First-principles data

BaO (barium oxide) [P63mc] by DFT-PBEsol => conventional cell volume (8 atoms) 189.2 Å³, volume per atom 23.65 Å³
MoSeTe [R3m] by r²SCAN+rVV10 => unit cell volume (hexagonal axes, Z = 3) 207.6 Å³
perovskite potassium zinc fluoride by TM => volume of the conventional unit cell (5 atoms) 66.53 Å³, volume per atom 13.31 Å³
La2TiZnSb2O2 [P-4m2] by SevenNet-l3i5 (machine-learned potential) => conventional cell volume (Z = 1) 175.3 Å³
intermetallic Li2PtGa [F-43m] by DFT-r2SCAN => volume of the conventional unit cell (16 atoms) 217.4 Å³, volume per atom 13.59 Å³
intermetallic WRh2 [Fmmm] by PET-MAD-S 1.6 (machine-learned potential) => volume of the unit cell 173.3 Å³, number of atoms in the cell 12, volume per atom 14.44 Å³
intermetallic VMo7 [Im-3m] by DFT-r2SCAN => cell volume (16 atoms) 245.8 Å³
MgMoO4 (magnesium molybdate) [C2/c] by DFT-r2SCAN => volume of the unit cell 272.1 Å³, number of formula units Z 4
GePb3 [Pmmn] by DFT-PBEsol => unit cell volume 287.4 Å³, number of formula units Z 2
SnGeSi [P3m1] by PET-OMAD-S (machine-learned potential) => cell volume V (6 atoms) 153.0 Å³, volume per atom 25.50 Å³
V2Mo2O11 [R-3m] by r²SCAN+rVV10 => volume of the unit cell (hexagonal axes, 45 atoms) 616.0 Å³
hafnium ruthenium aluminum carbide Hf4RuAlC2 [P-6m2] by DFT (LDA) => unit-cell volume (8 atoms) 121.4 Å³